Simulation summary

Calculations on interstitial Ag in amorphous LaAlO3 (mean over sites, Fermi level at the valence band's top, against fcc Ag) with r²SCAN (remark: the same calculation in HSE06 failed its lab check; a learned potential made the glass) yield a formation energy of the defect with charge +2 of -0.44 eV, a formation energy of the defect with charge +1 of -0.16 eV, a formation energy of the defect with charge 0 of 3.10 eV and a formation energy of the defect with charge -1 of 5.94 eV.
Calculations on Y2MnCo2 in Immm with r²SCAN yield a bulk modulus B of 82 GPa.